Computed values

Q: What does r²SCAN+rVV10 give for Sr₈Ge₃N₄ (No. 9)?
A: The effective mass of holes at an angle of 7° to [101] is 0.37 m_e, the effective mass of holes at an angle of 8° to [101̄] is 4.6 m_e and the m*h,b is 6.3 m_e.

Q: What does HSE06 hybrid DFT give for Ge(Si)–V(O) in low quartz (SiO₂)?
A: The magnetic moment (q = 0) is 0 Bohr magnetons.

Q: What does r2SCAN meta-GGA give for a largely disordered AlNi gate electrode on a-Al₂O₃, interfacial oxygen 7 nm⁻² (remark: a learned potential made the glass)?
A: The metal work function after separation from the dielectric is 4.953 eV.

Task: estimate the r²SCAN+rVV10 result for (NH₄)₂S₅ (No. 14).
Answer: electron effective mass m* 1.60 m_e

Q: What does r2SCAN meta-GGA give for the (201) surface plane of Zr₂Co₂In (No. 127) (Co termination above Zr)?
A: The μ_loc (topmost Co atoms) is 1.60 Bohr magnetons.

Q: What does the study of a defect (r²SCAN, against HSE06's band edges) give for Cuᵢ in BiTa₇O₁₉ (No. 188)?
A: The defect formation energy for a midgap Fermi level, minimized over the allowed atomic chemical potentials is 0.48 eV and the interstitial E_f at EF = Eg/2 (elemental chemical potential) is 0.48 eV.

Task: estimate the MACE-MPA-0 (machine-learned potential) result for Rb₂BeO₂ (No. 139).
Answer: elastic stiffness constant C44 3.71 GPa, Poisson's ratio from the Hill-averaged bulk and shear moduli 0.342, vL (polycrystal) 3.265 km s⁻¹, vt (polycrystal) 1.599 km s⁻¹ and Debye temperature derived from elastic moduli 190.8 K

Q: What does r2SCAN meta-GGA give for Ca₄RhZn (No. 15)?
A: The plasma energy is 2.73 eV, the rms electron group velocity at EF is 3.83 ×10⁵ m/s, the product of resistivity and mean free path is 26.9 ×10⁻¹⁶ Ω m², the ωp,min is 2.32 eV, the plasma frequency along the direction where it is highest is 3.40 eV and the electrical resistivity times electron mean free path (ρ·λ) for transport along the best axis is 18.6 ×10⁻¹⁶ Ω m².